## CaAu [Pnma, orthorhombic]
r²SCAN results
D$_{calc}$: 7.84 g cm⁻³
energy above the convex hull of competing phases: -45 meV/atom
cohesive energy: 3.60 eV atom⁻¹
Fermi-level density of states: 0.48 per eV per atom

## Bi4P4Te3S3 [P2/m]
GGA-PBEsol results
mean Te–neighbor distance (3 nearest neighbors): 2.861 angstrom
mean S–neighbor distance (3 nearest neighbors): 2.562 angstrom

## ZnAl$_2$S$_4$ [Fd$\bar{3}$m, cubic]
r2SCAN, of the electrons alone results
refractive index: 2.410
linear birefringence: 0.000

## MnBi2Se2Te2 [R-3m], sheet, 2 layers
MACE-MPA-0+D3(BJ) (machine-learned potential) results
cleaving energy: 0.49 J/m²